Simulation summary

* SrAg2VS4 (space group I222): r2SCAN net spin moment 0.1 μ_B/atom
* actinium(III) oxide (Ac2O3) (space group P-3m1): r2SCAN net spin moment 0.0 μ_B/atom
* Cs3Fe2Cl9 (space group P-3m1): r2SCAN+U+rVV10 net spin moment 0.0 μ_B/atom
* tantalum ditelluride (TaTe2) (space group R3m): r2SCAN+rVV10 net spin moment 0.0 μ_B/atom
* Co2GaTaS6 (space group I-4m2): r2SCAN+rVV10 (remark: the magnetic order is undecided) net spin moment 0.0 μ_B/atom
* BiGa3O6 (space group Cmc21): r2SCAN+rVV10 net spin moment 0.0 μ_B/atom
* CoTeBr (space group Pmmn), sheet, 1 layer: rVV10 net spin moment 0.0 μ_B/atom
* La2MnIr4Ge3 (space group P-4m2): r2SCAN net spin moment 0.0 μ_B/atom
* Cs2Co3(N3)8 (space group P2_1/c): r2SCAN net spin moment 0.0 μ_B/atom
* 8H hexagonal perovskite Ba2CrTaO6: r2SCAN net spin moment 0.0 μ_B/atom
* Ba3Fe2O5Br2 (space group I2_13): r2SCAN+U net spin moment 0.0 μ_B/atom
* Y3CO (space group C2/m): r2SCAN net spin moment 0.0 μ_B/atom